When AgCuAsO4 (space group No. 82) is calculated with DFT-HSE06 (remark: doubtful: it relaxed to a cell whose proportions differ from the given one's by over 8%), the calculated largest energy gap near the Fermi level is 2.748 eV, the calculated gap between the highest occupied and lowest unoccupied levels is 2.748 eV and the maximum site-projected spin moment is 0.789 Bohr magnetons. When La6FeTe2 (space group P-62m) is calculated with r2SCAN+rVV10, the La 5d partial density of states at the Fermi level per eV per La atom is 0.93, the La 4f partial density of states at the Fermi level per eV per La atom is 0.10, the Fe 3d partial density of states at the Fermi level per eV per Fe atom is 0.77, the Te 5s partial density of states at the Fermi level per eV per Te atom is 0.009 and the Te 5p partial density of states at the Fermi level per eV per Te atom is 0.073. We ran DFT-r2SCAN on LiSmSn (space group No. 186) and found that its rigidity modulus is 44.4 GPa, its Young's modulus of elasticity is 105 GPa, its Poisson ratio (ν) is 0.18, its density ρ is 6.27 g cm⁻³, its bulk modulus B is 54.5 GPa and its Ranganathan–Ostoja-Starzewski anisotropy index is 0.10. We ran DFT-r2SCAN on B2PAs (space group No. 122) (uniaxially strained by -3% along [110]) and found that its softest optical mode frequency at q = 0 (negative if unstable) is 224.0 cm⁻¹. When Rh2SiSb (space group No. 11) is calculated with DFT-r2SCAN, the DOS at E_F is 0.17 per eV per atom. Measurements on YVO4 (I41/amd) find a refractive index of 2.1 (tetragonal, single crystal, average index). When YVO4 (space group No. 141) is calculated with HSE06+BSE, the binding energy E_bind of the lowest momentum-direct exciton is 1.082 eV, the energy of the lowest optically active exciton is 3.915 eV and the refractive index at 589 nm including excitonic effects is 2.119. We ran DFT-r2SCAN on K2IrTa3O12 (space group No. 166) and found that its m(Ir) is 0.75 Bohr magnetons. When the cubic CdS (110)/cubic PbSe (100) heterointerface is calculated with r2SCAN+rVV10 with HSE06 band edges, the band offset VBM(film) − VBM(substrate) is -1.44 eV. When SmMn2Ge2 (space group No. 139) is calculated with DFT-r2SCAN, the C11 is 158 GPa, the C12 is 45.7 GPa, the C13 is 50.0 GPa, the C33 is 151 GPa, the C44 is 56.1 GPa and the C66 is 53.9 GPa. We ran r2SCAN with HSE06 band edges on Cl on O's site in ErBi2O4Cl (space group P4/mmm) (in the growth that favours it most) (remark: further charges may be stable) and found that its formation energy E_f of the defect with charge 0 for a Fermi level at the top of the valence band is 2.47 eV. We ran r2SCAN + spin-orbit coupling on Sb4S3 (space group R-3m) (remark: The undoped crystal's own electrons and holes change the coefficient by 10 μV/K or more up to 10²⁰ per cm³ at 300 K, up to 10²¹ at 600 K and up to 10²¹ at 900 K, and the second set's often at heavier doping and lower temperature too. Those values, of which some even have their sign reversed, hang on the overlap, and on giving electrons and holes the same relaxation time. r2SCAN can close a real gap. HSE06 gives these bands no gap) and found that its intrinsic a-axis conductivity normalised by the relaxation time τ at 300 K is 39 ×10¹⁸ per Ω m s, its intrinsic a-axis conductivity normalised by the relaxation time τ at 600 K is 36 ×10¹⁸ per Ω m s and its intrinsic a-axis conductivity normalised by the relaxation time τ at 900 K is 36 ×10¹⁸ per Ω m s. We ran r2SCAN+rVV10 on a C15 MgCu2 (110)/chalcopyrite AgAlTe2 (101) stack and found that its minimum interfacial distance is 2.51 Å and its interface dipole potential is -0.23 eV. We ran r2SCAN+D3(BJ) on Ta2Se (space group P4/nmm) (+2% biaxial strain in the (001) plane) and found that its softest optical mode frequency at q = 0 (negative if unstable) is 45.66 cm⁻¹. When TiMo4 (space group No. 166) is calculated with DFT-r2SCAN, the density of states within about 0.4 eV of the Fermi energy is 0.566 states/eV per atom. We ran DFT-PBEsol on Li2V2SeTe3 (space group No. 156) (4 GPa) and found that its bulk modulus B_0 is 76 GPa. When La3Cu2Sn4 (space group No. 12) is calculated with DFT-r2SCAN, the bulk modulus B_0 is 67 GPa. When GaAs0.875P0.125/AlAs0.25P0.75 on GaAs(001) is calculated with HSE06 + spin-orbit coupling, the band offset CBM(second layer) − CBM(first layer) is -0.314 eV, the band offset VBM(first layer) − VBM(second layer) is 0.783 eV, the calculated band gap E_g of the first layer is 1.401 eV and the calculated band gap E_g of the second layer is 1.870 eV. We ran r2SCAN+U+rVV10 on Y2W2O7 (space group No. 12) and found that its cell volume per atom is 12.3 A^3/atom. When the La4Cu2O(213) surface (space group No. 139) is calculated with r2SCAN+rVV10, the γ_surf is 1.03 J m-2. When Zr6Os7Ga16 (space group No. 225) is calculated with DFT-r2SCAN, the bulk modulus B_0 is 166 GPa. We ran r2SCAN with HSE06 band edges on a lithium substitutional on zinc (LiZn) in Sr2ZnO3 (space group No. 62) (Δμ at the growth limit of lowest defect ΔH_f) and found that its defect formation enthalpy with the Fermi energy at midgap is -0.21 eV. We ran DFT-r2SCAN on Sc4SiTeSe2 (space group No. 10) and found that its calculated band gap including spin-orbit coupling is 0.00 eV. When mobile electrons in NZP-type BaTi4(PO4)6 is calculated with r2SCAN + spin-orbit coupling (remark: The electrons are so heavy that they may hop rather than move in bands, which the calculation assumes), the maximum PF/τ at 300 K is 2.7 ×10¹⁰ W/(m K² s), the maximum PF/τ at 600 K is 3.1 ×10¹⁰ W/(m K² s) and the maximum PF/τ at 900 K is 3.1 ×10¹⁰ W/(m K² s). We ran DFT-HSE06 on Rb3Ac3NpS8 (space group No. 166) and found that its calculated E_g (direct) is 2.96 eV. When C14 Laves phase KAg2 is calculated with DFT-r2SCAN, the free-carrier plasma frequency is 4.65 eV, the root-mean-square Fermi velocity is 8.86 ×10⁵ m/s, the ρ·λ is 20.4 ×10⁻¹⁶ Ω m², the minimum plasma frequency is 4.53 eV, the ħω_p (max) is 4.70 eV and the resistivity scaling figure of merit ρλ for the best axis is 19.5 ×10⁻¹⁶ Ω m². When LiAlSiGeO6 (space group No. 3) (-0.5% equibiaxial strain in (010)) is calculated with DFT-HSE06, the lattice parameter along the a axis is 5.280 Å, the cell parameter along the b axis is 5.653 Å, the lattice constant c is 5.317 Å, the density ρ is 2.776 g cm⁻³, the average nearest-neighbor distance ⟨d_NN⟩ is 1.694 Å and the shortest Li nearest-neighbour distance is 1.965 Å. When Sr2CaAg2 (space group No. 127) is calculated with AM05, the density of states within about 0.4 eV of the Fermi energy is 0.644 states/eV per atom. When Pd6Ag2BP (space group R-3) is calculated with DFT-r2SCAN, the average net Bader charge per Pd atom is -0.09 e, the average net Bader charge per Ag atom is 0.17 e, the average net Bader charge per B atom is 0.24 e and the average net Bader charge per P atom is -0.04 e. When interstitial O in Cd2OSe (space group I-42d) is calculated with DFT-HSE06 (remark: further charges may be stable), the (+2/0) defect level above the top of the valence band is 0.25 eV and the (+2/0) defect level below the bottom of the conduction band is 0.58 eV. We ran DFT-r2SCAN on Mg6Ni2In (space group No. 71) and found that its C44 is 11.7 GPa, its C55 is 33.8 GPa and its C66 is 44.4 GPa. We ran DFT-PBEsol on Ta6FeBi2 (space group No. 189) (constrained to the Ta6FeSb2 lattice) and found that its average nearest-neighbor distance ⟨d_NN⟩ is 2.641 Å and its average distance from the Bi site to its 9 nearest neighbors is 2.857 Å. When BiGa3O6 (space group No. 57) is calculated with r2SCAN+rVV10, the density ρ is 7.90 g cm⁻³, the formation energy with respect to competing phases is 23 meV atom⁻¹ and the E_coh is 4.81 eV per atom.